## orthorhombic LiO2
r²SCAN results
net magnetic moment: 0.00 μB per formula unit

## O8Si2V3 (space group Cmce, no. 64)
r²SCAN results
magnetic moment: 0.00 μB/formula unit

## Cd6MgNa (space group P-6m2, no. 187)
r²SCAN results
magnetic moment: 0.00 μB per formula unit

## InSnSe3 (space group P-31m)
HSE06+D3 results
magnetic moment per formula unit: 0.00 μB